DFT results

DFT-r2SCAN run on half-Heusler CoSbTi (F-43m, #216) finished: constant-volume heat capacity (Cv, 50 K) = 12.0 J/(mol K), constant-volume heat capacity (Cv, 100 K) = 37.5 J/(mol K), constant-volume heat capacity (Cv, 200 K) = 61.2 J/(mol K), constant-volume heat capacity (Cv, 298 K) = 68.1 J/(mol K), constant-volume heat capacity (Cv, 600 K) = 73.2 J/(mol K), constant-volume heat capacity (Cv, 1000 K) = 74.1 J/(mol K)
DFT-r2SCAN run on Al4O7Sr (Pmn21, #31) finished: 50 K vibrational entropy = 18 J/(mol K), 100 K vibrational entropy = 56 J/(mol K), 200 K vibrational entropy = 134 J/(mol K), 298 K vibrational entropy = 205 J/(mol K), 600 K vibrational entropy = 370 J/(mol K), 1000 K vibrational entropy = 511 J/(mol K)
PBEsol+DMFT run on MoNiRh2 (Amm2, #38) finished: γ = 7.948 mJ/(mol K²)
PBEsol+DMFT run on Cu3HgCo4S8 (R-3m) finished: γ = 18.85 mJ/(mol K²)
PBEsol+DMFT run on Co4Cr3Fe (I4/mmm, #139) finished: γ = 37.968 mJ/(mol K²)
DFT-r2SCAN run on LaRhSi2 (R-3m, #166) finished: E_above_hull = 25 meV per atom, energy of cohesion = 5.65 eV atom⁻¹, Fermi-level density of states = 0.40 per eV per atom, bare Sommerfeld coefficient = 3.72 mJ/(mol K²), density ρ = 6.38 g cm⁻³
DFT-r2SCAN run on Ag6Ca3In5 (Immm, #71) finished: E_above_hull = 19 meV per atom, energy of cohesion = 2.87 eV atom⁻¹, Fermi-level density of states = 0.41 per eV per atom, bare Sommerfeld coefficient = 13.6 mJ/(mol K²), density ρ = 6.91 g cm⁻³
r2SCAN+rVV10 run on InSb-IV (Cmcm) finished: E_above_hull = 136 meV per atom, energy of cohesion = 2.79 eV atom⁻¹, Fermi-level density of states = 0.32 per eV per atom, bare Sommerfeld coefficient = 1.52 mJ/(mol K²), density ρ = 7.04 g cm⁻³, formation energy with SOC = -0.066 eV atom⁻¹ [experiment: InSb (F-43m): formation enthalpy = -30.5 kJ/mol (298.15 K); InSb (cubic, F-43m): density = 5.74 g/cm³ (at the melting point); InSb (zincblende, F-43m): cohesive energy = 2.8 eV per atom]